DFT results

At the HSE06 level, tetragonal AlV2 (I4/mcm) (remark: doubtful) shows a ΔE (vs. I4/mmm phase) of 263.6 meV/atom.
According to HSE06, P-4m2 Ga2AsP(112) [zincblende (110)] on P-4m2 AlInP2(100) [zincblende (110)], fit 4 (remark: not checked against measurements) has a valence band offset E_v(film) − E_v(substrate) of 0.42 eV and a conduction band offset E_c(film) − E_c(substrate) of 0.00 eV.
According to r2SCAN+U+rVV10 shifted to the HSE06 gap, monoclinic CoH2Br2 (C2/m) has an energy at which direct absorption first reaches 1 per micrometre of 4.00 eV, a calculated E_onset − E_g of 0.47 eV, a linear absorption coefficient (direct transitions, 589 nm) of 0.00 per μm and a limiting efficiency of a 0.5-micrometre-thick solar cell based on the direct absorption spectrum of 0.0 %.
According to r2SCAN, tetragonal Ga2Sc3N5 (I-4m2) (-3.6% (001) biaxial strain) has an ε_zz (z normal to the (001) plane) of 4.099 %.